DFT results

compound	symmetry	system	method	result
AgZnGa	C2/m	-	r2SCAN meta-GGA	Ag 4d PDOS per atom integrated over occupied states 9.8; occupied Ag 4d band center relative to the Fermi level -5.32 eV; Zn 3d PDOS per atom integrated over occupied states 10; occupied Zn 3d band center relative to the Fermi level -7.75 eV; Ga 4s PDOS per atom integrated over occupied states 1.5; occupied Ga 4s band center relative to the Fermi level -6.08 eV
K₃MgCl₅	I4/mcm	-	r2SCAN+rVV10	volume per atom 27 Å^3/atom
MgSO4·H2O	C2/c	C on O's site, site 8f at 0.03 0.3 0.1, in the growth that favours it most	r2SCAN with HSE06 band edges	defect formation energy E^f for a mid-gap Fermi level 5.12 eV
orthorhombic CsAgCl₂	-	hole-type charge carriers	r2SCAN+SOC	(S²σ/τ)_max at T = 300 K 20 ×10¹⁰ W/(m K² s); (S²σ/τ)_max at T = 600 K 38 ×10¹⁰ W/(m K² s); (S²σ/τ)_max at T = 900 K 50 ×10¹⁰ W/(m K² s)